crystal & space group & functional & result \\
\hline
hexagonal ZnIn2S4 & P63mc, No. 186 & r2SCAN+D3(BJ)-ATM & unit cell volume 319.2 Å³; number of atoms in the cell 14 \\
TlTiSn2Cl8 (thallium titanium tin chloride) & P-1, No. 2 & r2SCAN+U+rVV10 & unit cell volume (Z = 1) 317.8 Å³ \\
Ra2FeTaO6 (radium iron tantalum oxide) & Fm-3m, No. 225 & r2SCAN+U & unit cell volume 556.8 Å³; number of atoms in the cell 40 \\
Ag2HgGeS4 & I-4, No. 82 & PET-OMAD-S (machine-learned potential) & unit cell volume (16 atoms) 359.3 Å³ \\
TaCrSi4 (tantalum chromium silicide) & C2/m, No. 12 & r²SCAN & unit cell volume 157.4 Å³; number of formula units Z 2 \\
K3Cl2Br & I4/mmm, No. 139 & PET-OMAD-S (machine-learned potential) & unit cell volume (12 atoms) 385.1 Å³ \\
V5Ge3 (vanadium germanide) & I4/mcm, No. 140 & RPBE & unit cell volume 454.1 Å³; number of atoms in the cell 32; volume per atom 14.19 Å³ \\
Ba3Hf2O7 (barium hafnium oxide) & I4/mmm, No. 139 & r²SCAN & unit cell volume (Z = 2) 379.7 Å³; volume per atom 15.82 Å³ \\
COTe & R3m, No. 160 & HSE06+D3 & unit cell volume (hexagonal axes) 272.0 Å³; number of formula units Z 3; volume per atom 30.22 Å³ \\
SiGe & Imm2, No. 44 & LDA & unit cell volume 177.1 Å³; number of formula units Z 4 \\
RaTe2 (radium telluride) & C2/c, No. 15 & r²SCAN & unit cell volume 532.7 Å³; number of formula units Z 4 \\
Hg2SeTe & R3m & PBEsol & unit cell volume (hexagonal axes) 381.4 Å³; number of formula units Z 3 \\